HSE06 predicts that Cr1 Cu7 [Fm-3m] has a unit cell volume (Z = 4) of 402.6 Å³.
revPBE gives Bi2 Mg1 O6 Ti1 [R-3] a cell volume (hexagonal axes, 30 atoms) of 393.3 Å³.
rVV10 gives Pt1 S2 [C2/m] a unit cell volume of 237.3 Å³ and a number of formula units Z of 4.
PET-OMAD-S (machine-learned potential) gives Hg1 S2 Zn1 [Pna2_1] a volume of the conventional unit cell of 351.7 Å³, a number of atoms in the cell of 16 and a volume per atom of 21.98 Å³.
r2SCAN predicts that Ba7 Bi3 N2 [I4/mmm] has a unit-cell volume of 871.3 Å³, a number of atoms in the cell of 24 and a volume per atom of 36.30 Å³.
PBEsol predicts that CdZn4S3Te2 [R3m] has a conventional cell volume (hexagonal axes, 30 atoms) of 709.9 Å³.
PBEsol gives Ge1 Nb1 Ti1 [Pmmn] a volume of the conventional unit cell (Z = 2) of 99.52 Å³.
PBEsol predicts that Ag1 O1 Rb1 [P4/nmm] has a unit cell volume (Z = 2) of 149.2 Å³ and a volume per atom of 24.87 Å³.
r²SCAN+U+rVV10 predicts that RbK2VBr6 [R3] has a conventional cell volume (hexagonal axes, 30 atoms) of 1046 Å³.
MACE-MPA-0 (machine-learned potential) predicts that Na2InGaSe4 [Amm2] has a unit-cell volume of 471.7 Å³, a number of formula units Z of 2 and a volume per atom of 29.48 Å³.
r²SCAN+rVV10 predicts that Bi1 S3 Sb1 [R3m] has a unit cell volume (hexagonal axes, 15 atoms) of 378.5 Å³ and a volume per atom of 25.23 Å³.
SevenNet-0 (machine-learned potential) gives F8 Pd1 Pt1 [Imm2] a unit cell volume (20 atoms) of 278.9 Å³ and a volume per atom of 13.94 Å³.